Simulation summary

Calculations on cubic CuAl₅Te₈ [F4̄3m, no. 216] with HSE06 hybrid DFT yield a theoretical direct band gap of 1.00 eV, a theoretical Eg^SOC of 0.65 eV and a theoretical lowest direct bandgap including spin-orbit interaction of 0.70 eV.

With r2SCAN meta-GGA, we obtain for orthorhombic Ag₂S [Ama2, no. 40] a theoretical direct band gap of 0.97 eV. Experimentally, Ag2S (α, acanthite, P21/c) has a band gap of 0.9 eV (300 K, direct).

With HSE06 hybrid DFT, we obtain for BaSeF [C2/m] a theoretical direct band gap of 2.98 eV.

With HSE06 hybrid DFT, we obtain for rhombohedral Yb₆NpO₁₂ [R3̄, no. 148] a theoretical direct band gap of 3.66 eV.

Calculations on rhombohedral Ba₂₀AgW₆ReO₄₂ [R3̄, no. 148] with r²SCANh yield a theoretical direct band gap of 2.66 eV, a theoretical Eg^SOC of 2.51 eV, a mass density of 7.05 g/cm3 and an E_compound − E_competing phases of 16 meV atom⁻¹.

With HSE06 hybrid DFT, we obtain for Tl3TeF [Pm-3m] a theoretical direct band gap of 1.07 eV, a theoretical Eg^SOC of 0.18 eV and a theoretical lowest direct bandgap including spin-orbit interaction of 0.80 eV.

With G0W0@r²SCAN, we obtain for 2H-AlN (at the r2SCAN geometry) a theoretical direct band gap of 6.36 eV. When it is measured, the band gap is 6.23 eV (wurtzite, direct).

Calculations on α-Rh₂O₃ (at the r2SCAN geometry) with QSGW with the vertex yield a theoretical direct band gap of 2.25 eV. Experiment gives Rh2O3 (III, Pbca) a band gap of 1.2 eV.